Calculated properties

Fe2Co2Al in R-3m by PBEsol+DMFT at 600 K with a fixed double counting → magnetic ions' share of the states at the poorer edge of the gap by DMFT, taken as 0 if there is no gap or a wide band sets it 0.00 %
VNbSrKO₆ in Fddd, double counting: following, bands: pbesol, kelvin: 600 by PBEsol+DMFT at 600 K → magnetic ions' share of the states at the poorer edge of the gap by DMFT, taken as 0 if there is no gap or a wide band sets it 0.00 %
Mo₃B₂ in P4/mbm, u: 4.0, double counting: fixed, bands: r2scan, kelvin: 600 by r²SCAN+DMFT at 600 K with U = 4 eV and a fixed double counting → magnetic ions' share of the states at the poorer edge of the gap by DMFT, taken as 0 if there is no gap or a wide band sets it 0.00 %
AlOsFe₂ in Imma, double counting: fixed, kelvin: 600 by r²SCAN+DMFT at 600 K with a fixed double counting → magnetic ions' share of the states at the poorer edge of the gap by DMFT, taken as 0 if there is no gap or a wide band sets it 0.00 %
MnNbSi in Pnma by PBEsol+DMFT at 600 K with a fixed double counting → magnetic ions' share of the states at the poorer edge of the gap by DMFT, taken as 0 if there is no gap or a wide band sets it 0.00 %
Mn₂TiC in P4/nmm, double counting: fixed, bands: r2scan, kelvin: 600 by r²SCAN+DMFT at 600 K with a fixed double counting → magnetic ions' share of the states at the poorer edge of the gap by DMFT, taken as 0 if there is no gap or a wide band sets it 0.00 %
LiMnO2 in Pmmn, double counting: following, bands: pbesol, kelvin: 600 by PBEsol+DMFT at 600 K → magnetic ions' share of the states at the poorer edge of the gap by DMFT, taken as 0 if there is no gap or a wide band sets it 62 %
GaZnMn₂ in P4/mmm by r²SCAN+DMFT at 600 K with a fixed double counting → magnetic ions' share of the states at the poorer edge of the gap by DMFT, taken as 0 if there is no gap or a wide band sets it 0.00 %, mean lasting moment of the Mn atoms by DMFT 2.99 μB
Ta₃TiN₄ in Pm3̄m by PBEsol+DMFT at 600 K → magnetic ions' share of the states at the poorer edge of the gap by DMFT, taken as 0 if there is no gap or a wide band sets it 0.00 %
Mo₈Ni₃N₁₂ in C2/m by r²SCAN+DMFT at 600 K with a fixed double counting → magnetic ions' share of the states at the poorer edge of the gap by DMFT, taken as 0 if there is no gap or a wide band sets it 0.00 %
AlNiFeTi in F4̄3m, double counting: fixed, bands: r2scan, kelvin: 600 by r²SCAN+DMFT at 600 K with a fixed double counting → magnetic ions' share of the states at the poorer edge of the gap by DMFT, taken as 0 if there is no gap or a wide band sets it 0.00 %
W3Mo4Co in Im-3m by PBEsol+DMFT at 600 K with a fixed double counting → magnetic ions' share of the states at the poorer edge of the gap by DMFT, taken as 0 if there is no gap or a wide band sets it 0.00 %
Nb₅ZrC₅ in C2/m by PBEsol+DMFT at 600 K with a fixed double counting → magnetic ions' share of the states at the poorer edge of the gap by DMFT, taken as 0 if there is no gap or a wide band sets it 0.00 %
Co3InC in Pm-3m by r²SCAN+DMFT at 600 K with a fixed double counting → magnetic ions' share of the states at the poorer edge of the gap by DMFT, taken as 0 if there is no gap or a wide band sets it 0.00 %, mean lasting moment of the Co atoms by DMFT 0.26 μB
NiS2 in Pnnm, double counting: following, bands: r2scan, kelvin: 600 by r²SCAN+DMFT at 600 K → magnetic ions' share of the states at the poorer edge of the gap by DMFT, taken as 0 if there is no gap or a wide band sets it 0.00 %
CuSiO3 in Pmma, u: 8.6, double counting: following, bands: pbesol, kelvin: 600 by PBEsol+DMFT at 600 K with U = 8.6 eV → magnetic ions' share of the states at the poorer edge of the gap by DMFT, taken as 0 if there is no gap or a wide band sets it 54 %